Calculated properties

compound; symmetry; system; experimental value; theory; remark; surface energy [J/m²]
SrCaPb; Pnma; (001) surface plane; -; r²SCAN; -; 0.64
beta-W; -; (111) surface plane, terminated by a half-occupied layer of W over 3 W; W (Im-3m): mean surface energy = 2.9 J/m² (crystal-vapor); r²SCAN; -; 3.94
Mg₅Ag₉; Pmma; (110) surface plane; -; r²SCAN; -; 0.99
Ca2MgCu2; C2/c; (11-3) surface; -; r²SCAN; -; 0.79
Ca3Hf5Zr2N10; R-3m; (10-17) surface; -; r²SCAN; -; 1.92
SrAu₃In₃; Pmmn; (010) surface plane, terminated by a half-occupied layer of SrAuIn over In; -; r²SCAN; -; 0.85
stannite Cu2HgGeS4; I-42m; (100) surface, 13.6 Å film; -; r2SCAN+SOC; doubtful: it includes the strain energy of another functional's geometry; 0.73
Ca₂NdFeO₆; Pc; (010) surface plane; -; r²SCAN; -; 1.07
Ga₅As₃Te₃; Cm; (100) surface plane; -; r2SCAN+rVV10; -; 0.58
LiAlS₂; Pna2₁; (011) surface plane; -; r²SCAN; -; 0.66
Cr₂Fe₅; I4/mmm; (001) surface plane, d_slab = 9.6 Å; -; PBEsol; -; 3.95
Ba₂SnWO₆; R-3; (11-20) surface plane; -; r²SCAN; -; 0.15
Nb₅TcNi₂B₆; Cm; (113) surface plane, spin-restricted; -; r²SCAN; -; 2.97
LiGaGe₂Si₅As₂; P1; (001) surface plane; -; r2SCAN+rVV10; -; 0.57
MgNi₂Si₂; I4/mmm; (100) surface plane, d_slab = 5.7 Å; -; r2SCAN+rVV10; -; 1.70
Sr₂CaIr; Pnma; (010) surface plane, d_slab = 9.7 Å; -; PET-OMat-S (machine-learned potential); -; 0.30